First-principles data

W2Ta2O11 (space group No. 5) by DFT-r2SCAN => calculated direct gap Eg^dir 2.63 eV, calculated Eg (with SOC) 2.42 eV
Sn4Cu2Ag (space group No. 12) by DFT-PBEsol => average volume per atom 20.6 Å3/atom
ScNi4Ge (space group Cmmm), (010) surface by RPBE (remark: on the ScGe side of (010), nearest to Ge) => dissociative adsorption barrier of gas-phase N2 (RPBE) 1.38 eV, RPBE activation energy for N2* dissociation 1.58 eV, RPBE transition-state energy for N2 dissociation 1.38 eV, E_ads(dissociated N2, adjacent fragments, RPBE) 0.11 eV
orthorhombic calcium zirconium trioxide by BLYP => calculated band gap 4.12 eV
Fe6MgLa12 (space group No. 204) by DFT-r2SCAN => formation energy per atom 0.14 eV per atom
BaTe2O6(110) surface (space group No. 63) by DFT-r2SCAN => surface energy per unit area 0.60 J m-2
Na3NpO6H2 (space group No. 43) by DFT-r2SCAN => ΔE to next CB 0.00 eV, effective mass of holes 10 m_0, hole DOS effective mass 15 m_0, effective density of states in the valence band at 300 K 1.5e+21 cm⁻³, energy separation between the two highest valence bands 0.00 eV
MnTh3Si5 (space group No. 189) by DFT-r2SCAN => ρ_calc 7.97 g cm⁻³, energy above the convex hull of competing phases 41 meV per atom, cohesive energy per atom 5.56 eV per atom, DOS at EF 0.65 per eV per atom
Bi2S3 (space group R-3m) by r2SCAN with spin–orbit coupling (remark: The undoped crystal's own electrons and holes change the coefficient by 10 μV/K or more up to 10¹⁹ per cm³ at 600 K and up to 10²⁰ at 900 K, and the second set's often at heavier doping and lower temperature too. Those values, of which some even have their sign reversed, hang on the gap, and on giving electrons and holes the same relaxation time. r2SCAN usually makes a gap too narrow. HSE06 gives these bands a gap of 0.61 eV) => intrinsic Seebeck coefficient at 300 K -323 μV K⁻¹, intrinsic Seebeck coefficient at 600 K -147 μV K⁻¹, intrinsic Seebeck coefficient at 900 K -89 μV K⁻¹
dilithium peroxide (space group No. 12), Cl incorporated on the O sublattice (Cl(O)), in equilibrium with the phases into which the crystal would decompose by r2SCAN with HSE06 band edges => formation energy ΔEf with the Fermi level at the center of the bandgap 2.46 eV
Cu5Ag (space group No. 123), -0.75% uniaxial strain along [110] by DFT (LDA) => N(E) within ~0.2 eV of EF 0.286 states/eV per atom
SnAuLa4 (space group No. 11) by DFT-r2SCAN => electric field gradient Vzz at Sn 2.56 ×10²¹ V/m²
RhZrGe (space group No. 189) by DFT-r2SCAN => imaginary part of the interband dielectric function at 0.5 eV 1.1, imaginary part of the interband dielectric function at 0.75 eV 7.1, imaginary part of the interband dielectric function at 1 eV 19, imaginary part of the interband dielectric function at 1.25 eV 25, imaginary part of the interband dielectric function at 1.5 eV 26, imaginary part of the interband dielectric function at 2 eV 18
SrCrVO5 (space group C2/c), at 300 K by r2SCAN+U => phonon thermal conductivity along the a axis 4.3 W/(m K), phonon thermal conductivity along b 3.8 W/(m K), κL,c 4.3 W/(m K)
Pd5RhCa6 (space group No. 65) by DFT-r2SCAN => plasma frequency 3.57 eV, square root of the mean-square Fermi velocity 5.46 ×10⁵ m/s, interconnect figure of merit ρλ 22.2 ×10⁻¹⁶ Ω m², lowest free-carrier plasma energy 3.37 eV, maximum plasma frequency 3.69 eV, best-axis ρλ 20.8 ×10⁻¹⁶ Ω m²
SnInNb6 (space group No. 200), +2% uniaxial strain along [001], other dimensions held by OFR2 => calculated band gap 0.00 eV